{"compound": "C9H14EuN3O10S3", "space_group": "P-1", "method": "r2SCAN+rVV10", "magnetic moment [μB/formula unit]": 6.0}
{"compound": "half-Heusler NbIrGe", "space_group": "F-43m", "method": "DFT (r2SCAN)", "magnetic moment per formula unit [μB]": 0.00}